r2SCAN meta-GGA gives monoclinic AgScP2O7 in P21/c an electron effective mass of 0.65 electron masses.
r2SCAN+rVV10 gives monoclinic Cs2Na2NpS4 in C2/m an electron effective mass of 8.40 electron masses.
r2SCAN meta-GGA predicts that monoclinic La2Hf2O7 in P21 has an electron effective mass of 4.90 electron masses.
DFT-LDA gives pyrite-type GeN2 in Pa-3 an electron effective mass of 0.52 electron masses.
r2SCAN meta-GGA gives monoclinic Cs2SiB4O9 in C2 an electron effective mass of 0.61 electron masses.
MS1 predicts that cubic B4AsP3 in P-43m has an electron effective mass of 0.32 electron masses.
r2SCAN+U predicts that trigonal Rb3Cd2MnF9 in P-3m1 has an electron effective mass of 0.49 electron masses.
GGA-PBEsol predicts that triclinic ZnS2O7 in P-1 has an electron effective mass of 0.57 electron masses.
r2SCAN+U gives trigonal MgMnF6 in P-31c an electron effective mass of 47.00 electron masses.
r2SCAN+U+rVV10 gives NaFe2I2Br6 in P-1 an electron effective mass of 1.70 electron masses.
GGA-PBEsol predicts that monoclinic AlGa3S4Se2 in Cm (remark: doubtful) has an electron effective mass of 0.26 electron masses.
r2SCAN meta-GGA predicts that monoclinic Li3Tb2HoSe6 in C2/m has an electron effective mass of 0.44 electron masses.
r2SCAN+U predicts that Pb2MnV2O8(OH) in P21/m has an electron effective mass of 4.70 electron masses.
r2SCAN+U predicts that Mn3Cr2Nb(PO4)6 in P1 has an electron effective mass of 7.10 electron masses.
GGA-PBEsol gives rhombohedral CuCNSe in R3m an electron effective mass of 0.48 electron masses.
r2SCAN+rVV10 gives monoclinic C18H16FNO2 in P21 an electron effective mass of 18.00 electron masses.